- Y5C [C2/m]: r²SCAN unit cell volume 694.8 Å³, number of formula units Z 4